Calculated properties

When hexagonal lithium vanadium disulfide (LiVS₂) (space group P6₃/mmc, no. 194) is calculated with r2SCAN+rVV10, the largest atomic moment is 1.26 μB, the magnetisation is 0.00 T and the lead of parallel spins over the best other order is -88 meV per magnetic atom.
When monoclinic Fe1 In2 Se6 Si1 (space group C2, no. 5) is calculated with r2SCAN+rVV10, the largest atomic moment is 3.31 μB, the magnetisation is 0.00 T and the lead of parallel spins over the best other order is -10 meV per magnetic atom.